Calculated properties

BCrMnO4 [No. 62] by r²SCAN+U => highest magnetic moment on any atom 4.20 μB, μ_0M 0.00 T, energy gain of the FM state over the most stable alternative spin configuration -24 meV per magnetic atom
H5IrO4Th3 [No. 123] by r²SCAN+rVV10 (remark: the magnetic order is undecided) => highest magnetic moment on any atom 0.06 μB, μ_0M 0.00 T, Fermi-level spin polarization magnitude 0.00 %, energy gain of the FM state over the most stable alternative spin configuration -1.9 meV per magnetic atom
MnO3Ta [No. 148] by r2SCAN => highest magnetic moment on any atom 3.99 μB, μ_0M 0.80 T, Fermi-level spin polarization magnitude 100 %, energy gain of the FM state over the most stable alternative spin configuration 44 meV per magnetic atom
C2La9Pb3 [No. 164] by r2SCAN (remark: the magnetic order is undecided) => highest magnetic moment on any atom 0.07 μB, μ_0M 0.05 T, Fermi-level spin polarization magnitude 1 %
ScMg3TiSb4 [R3m] by r²SCAN+rVV10 (remark: the magnetic order is undecided) => highest magnetic moment on any atom 1.10 μB, μ_0M 0.06 T, Fermi-level spin polarization magnitude 55 %
Mg2Nb6O11Yb [No. 164] by r2SCAN (remark: the magnetic order is undecided) => highest magnetic moment on any atom 0.31 μB, μ_0M 0.00 T, Fermi-level spin polarization magnitude 67 %, energy gain of the FM state over the most stable alternative spin configuration 0.0 meV per magnetic atom
Fe12Ga5GeV6 [No. 47] by r2SCAN => highest magnetic moment on any atom 2.16 μB, μ_0M 0.00 T, Fermi-level spin polarization magnitude 0.00 %
AuCoCu2GeRe [No. 11] by r2SCAN (remark: the magnetic order is undecided) => highest magnetic moment on any atom 1.88 μB, μ_0M 0.26 T, Fermi-level spin polarization magnitude 12 %, energy gain of the FM state over the most stable alternative spin configuration 0.0 meV per magnetic atom